| Formula | Symmetry | Functional | Result |
|---|---|---|---|
| H2 K1 Te1 | Cmcm | DFT-r2SCAN | unit cell volume (16 atoms) 377.4 Å³ |
| Ag1 Au1 Cu3 In1 | P3m1 | HSEsol | unit cell volume (6 atoms) 88.40 Å³ |
| alpha-MoCl₃ | - | r2SCAN+U+rVV10 | unit cell volume 389.9 Å³; number of atoms in the cell 16 |
| As1 H5 Ir1 Sr3 | P6̄ | DFT-r2SCAN | cell volume (Z = 2) 330.4 Å³ |
| Hg2 S1 Te1 | R3m | AM05 | unit cell volume (hexagonal axes, 12 atoms) 364.9 Å³; volume per atom 30.41 Å³ |
| Al2 As3 In2 P1 | R3m | PET-OMAD-S (machine-learned potential) | unit-cell volume (hexagonal axes) 594.9 Å³; number of atoms in the cell 24 |
| Te-I | - | PBE+D3 | volume of the unit cell (3 atoms) 96.12 Å³ |
| F6 Mg1 Pb2 | Fmmm | DFT-HSE06 | cell volume 493.6 Å³; number of formula units Z 4 |
| Al3 Ru4 Ti1 | P4/mmm | PET-OMat-S (machine-learned potential) | volume of the unit cell 110.8 Å³; number of formula units Z 1 |
| Al1 Cu3 Pt1 | Imm2 | DFT-HSE06 | volume of the unit cell 130.4 Å³; number of atoms in the cell 10 |
| N4 Ti1 Zr3 | I4/mmm | PET-OMat-S (machine-learned potential) | cell volume 185.5 Å³; number of formula units Z 2; volume per atom 11.59 Å³ |
| cubic CsPbCl₃ | Pm3̄m | vdW-DF-cx | cell volume V (Z = 1) 179.5 Å³ |
| Rb2LiAsO4 | Cmc21 | DFT-r2SCAN | volume of the conventional unit cell 535.4 Å³; number of formula units Z 4; volume per atom 16.73 Å³ |
| Cd1 Te2 Zn1 | P3m1 | bond-order (force field) | unit cell volume 491.2 Å³; number of formula units Z 4; volume per atom 30.70 Å³ |
| Cl4 O2 Pd3 Pt1 | C2/m | DFT-r2SCAN | conventional cell volume 405.0 Å³; number of atoms in the cell 20 |
| Co3 Cr3 O16 Sb2 | P1 | r2SCAN+U | conventional cell volume (24 atoms) 257.3 Å³ |
| KHf2N3 | I4/mmm | DFT-PBEsol | volume of the conventional unit cell 181.2 Å³; number of formula units Z 2 |
| rutile-type NiF₂ | - | PBE+U | conventional cell volume (6 atoms) 68.21 Å³ |
| Ti3CN2 | C2/m | DFT-r2SCAN | unit cell volume 232.3 Å³; number of formula units Z 4 |
| Na2 P1 Rb1 | Fm3̄m | DFT-r2SCAN | unit cell volume (16 atoms) 395.5 Å³ |
| P4 Se3 Te1 Y8 | Imm2 | DFT-r2SCAN | cell volume (32 atoms) 776.2 Å³; volume per atom 24.25 Å³ |
| Ca1 Fe1 O4 Pb2 | Pmmm | SevenNet-0 (machine-learned potential) | unit cell volume (Z = 1) 129.1 Å³ |
| Ga2 Hf6 Pd1 | P6̄2m | DFT-r2SCAN | unit cell volume 177.1 Å³; number of atoms in the cell 9; volume per atom 19.68 Å³ |
| higher manganese silicide Mn₄Si₇ | - | DFT-r2SCAN | volume of the conventional unit cell 513.0 Å³; number of formula units Z 4; volume per atom 11.66 Å³ |
| Hf3B2N | P-3m1 | DFT-HSE06 | cell volume V (6 atoms) 78.79 Å³ |
| Bi2 Ga1 In8 | Immm | r2SCAN+SOC | volume of the conventional unit cell 611.4 Å³; number of formula units Z 2 |
| Ag2 Hg1 Pd3 Te2 | Pmma | r2SCAN+rVV10 | cell volume V (16 atoms) 308.2 Å³ |
| Cu2CaGeTe4 | I-42m | DFT (LDA) | unit cell volume (16 atoms) 465.5 Å³; volume per atom 29.09 Å³ |
| Sr6Zn2N | P21/c | DFT-r2SCAN | volume of the unit cell 634.0 Å³; number of atoms in the cell 18; volume per atom 35.22 Å³ |
| Bi1 Cl6 Mg1 Rb1 | P312 | DFT-PBEsol | cell volume (9 atoms) 286.4 Å³ |
| Ni2AuIn | P4/mmm | r2SCAN-L | volume of the conventional unit cell 58.86 Å³; number of formula units Z 1 |
| α-Cu₃V₂O₈ | - | r2SCAN+U+rVV10 | unit cell volume 152.0 Å³; number of formula units Z 1; volume per atom 11.69 Å³ |